First-principles data

LiTi<sub>3</sub>Pd<sub>2</sub>O (Fd-3m) / r²SCAN / cell volume V 1494 Å³ / number of formula units Z 16
ZrCoP (F-43m) / r²SCAN / cell volume V 182.9 Å³ / number of formula units Z 4 / volume per atom 15.24 Å³
Fe2Co3Ga (P2/m) / GGA-PBEsol / cell volume V (6 atoms) 66.92 Å³
LiNbIrAl (P4/nmm) / SevenNet-0 (machine-learned potential) / cell volume V 115.7 Å³ / number of formula units Z 2
D022 NbAl<sub>3</sub> (I4/mmm) / r²SCAN / cell volume V (8 atoms) 125.7 Å³ / volume per atom 15.71 Å³
InAl<sub>2</sub>N<sub>3</sub> (Cm) / GGA-PBEsol / cell volume V (24 atoms) 288.9 Å³ / volume per atom 12.04 Å³
MgCuSe<sub>2</sub> (P3m1) / PET-MAD-S 1.6 (machine-learned potential) / cell volume V 93.27 Å³ / number of atoms in the cell 4 / volume per atom 23.32 Å³
Hg<sub>2</sub>Zn<sub>3</sub>S<sub>4</sub>Se (I-4m2) / Stillinger-Weber (force field) / cell volume V 450.5 Å³ / number of formula units Z 2